Simulation summary

| crystal | space group | method | remark | K0 [GPa] | experiment |
|---|---|---|---|---|---|
| SnSi7 | P-4m2 | GFN1-xTB (tight binding) | - | 82 | - |
| CdHgSTe | P3m1 | LDA | - | 52 | - |
| Ba2CaMgAl2F14 | C2/c | r²SCAN | - | 73 | - |
| Cu2TiSn | P4/mmm | r²SCAN | - | 124 | - |
| MnSnTe2 | R-3m | r2SCAN+rVV10 | - | 50 | - |
| Rh2InSn | I4/mmm | MACE-MPA-0 (machine-learned potential) | doubtful: it relaxed to a cell whose proportions differ from the given one's by over 8% | 124 | - |
| TiRh4Zn2Ge | P4/mmm | PBEsol | - | 218 | - |
| Fe2CrSi | Fm-3m | r²SCAN | - | 258 | - |
| CuAu5Ga4 | C2/m | r²SCAN | - | 101 | - |
| TiNiSi2 | P4/nmm | HSE06 | - | 145 | - |
| SbS2 | C2/m | r2SCAN+rVV10 | - | 32 | - |
| Nb3TiC2N2 | Pmm2 | PET-OMat-S (machine-learned potential) | - | 267 | - |
| IrZnIn | Imma | r²SCAN | - | 134 | - |
| indium nitride (InN) | - | r2SCAN0 | - | 155 | bulk modulus = 140 GPa (wurtzite, X-ray) |
| K2PuCl5 | Pnma | r2SCAN+rVV10 | - | 24 | - |
| IrRu3O8 | Immm | MACE-MPA-0 (machine-learned potential) | - | 241 | - |